Computed values

DD-RSH-CAM+SOC predicts that Li2AgBiBr6 [No. 146] (remark: doubtful: the step to a band edge, which was taken from another method's bands, may not hold here) has a computed E_gap of 3.49 eV.